Calculated properties

When hexagonal CsCrF4 (space group P-62m) is calculated with r2SCAN+U (remark: has imaginary modes), the most imaginary phonon frequency is -22 cm-1, the highest phonon frequency is 642 cm-1 and the highest longitudinal phonon frequency at gamma is 642 cm-1.
When Ag2TaF8 (space group C2/m) is calculated with r2SCAN+rVV10 (remark: has imaginary modes), the most imaginary phonon frequency is -61 cm-1.
When orthorhombic Hf2SnF11 (space group Ibam) is calculated with DFT (r2SCAN) (remark: has imaginary modes), the most imaginary phonon frequency is -33 cm-1 and the highest phonon frequency is 674 cm-1.
When Rb2WO2F4 (space group C2/m) is calculated with DFT (r2SCAN) (remark: has imaginary modes), the most imaginary phonon frequency is -55 cm-1 and the highest phonon frequency is 885 cm-1.
When trigonal Ba3ZnRuIrO9 (space group P-3m1) is calculated with DFT (r2SCAN) (remark: has imaginary modes), the most imaginary phonon frequency is -574 cm-1.
When Ag6TeF12 (space group R-3) is calculated with DFT (r2SCAN) (remark: has imaginary modes), the most imaginary phonon frequency is -115 cm-1.
We ran DFT (r2SCAN) on monoclinic CaTi(PO4)2 (space group C2/m) (remark: has imaginary modes) and found that its most imaginary phonon frequency is -64 cm-1, its highest phonon frequency is 1219 cm-1 and its highest longitudinal phonon frequency at gamma is 1219 cm-1.
We ran DFT (r2SCAN) on tetragonal ordered Hg0.5Zn0.5O (space group I-42d) (remark: has imaginary modes) and found that its most imaginary phonon frequency is -20 cm-1.
When BaSm2CoO5 (space group Immm) is calculated with r2SCAN+U (remark: has imaginary modes), the most imaginary phonon frequency is -53 cm-1, the highest phonon frequency is 774 cm-1 and the highest longitudinal phonon frequency at gamma is 774 cm-1.
We ran r2SCAN+rVV10 on cubic Tl3NbS4 (space group I-43m) (remark: has imaginary modes) and found that its most imaginary phonon frequency is -6 cm-1, its highest phonon frequency is 438 cm-1 and its highest longitudinal phonon frequency at gamma is 438 cm-1.
We ran DFT (r2SCAN) on trigonal CaTiIrO6 (space group P-31c) (remark: has imaginary modes) and found that its most imaginary phonon frequency is -56 cm-1 and its highest phonon frequency is 712 cm-1.
We ran DFT (r2SCAN) on tetragonal Ba4HfTi3O12 (space group I4mm) (remark: has imaginary modes) and found that its most imaginary phonon frequency is -229 cm-1 and its highest phonon frequency is 795 cm-1.